Computed values

HSE06+D3 predicts that AgSbPoI2 (#160) has a formation energy of -0.2 eV atom⁻¹.
r2SCAN predicts that Li3FeVO5 (#8) has a mass per unit volume of 4.03 g/cm3 and a cohesive energy per atom of 5.08 eV atom⁻¹.
HSE06 gives orthorhombic antiperovskite Ca3AsN a theoretical smallest direct band-gap energy Eg,dir of 1.66 eV.
r2SCAN gives Rb2MgCdF6 (P4/mmm) a theoretical band-gap energy of 4.5 eV.
r2SCAN predicts that Gd6PdGa3 (#38) has a mean atomic volume of 26 A^3/atom.
r2SCAN gives Mn3SeS2 (#189) a theoretical band-gap energy of 1.1 eV.
HSE06 gives LiMgInTeO6 (R3) a mean atomic volume of 11 A^3/atom.
r2SCAN predicts that Rb3RuO4 (I-42m) has a largest atomic magnetic moment of 0.48 μ_B, a μ0M of 0.00 T and an energy advantage of parallel spin alignment over the best alternative arrangement of -2 meV per magnetic atom.
r2SCAN predicts that Ce3Fe2Al13 (#115) has a mass per unit volume of 4.37 g/cm3, an energy relative to the most stable decomposition products of 146 meV atom⁻¹, a cohesive energy per atom of 4.02 eV atom⁻¹ and a density of states at the Fermi level of 0.53 per eV per atom.
r2SCAN+rVV10 predicts that Yb2Mg(BO3)2 (#166) has a formation energy of -3.0 eV atom⁻¹.
r2SCAN+rVV10 gives Cr3O8 (#12) a largest atomic magnetic moment of 1.55 μ_B, a μ0M of 0.00 T and an energy advantage of parallel spin alignment over the best alternative arrangement of -6.6 meV per magnetic atom.
r2SCAN+rVV10 predicts that Rb2Ti2O5 (#12) has a formation energy of -2.9 eV atom⁻¹.